We ran r²SCAN+rVV10 on amorphous Si70Zr21B9 oxynitride with 16% N (remark: a learned potential made the glass; this method failed its lab check; its conductivities tend to be low) and found that its vibrational thermal conductivity at 600 K in the Allen–Feldman model is 0.943 W/mK.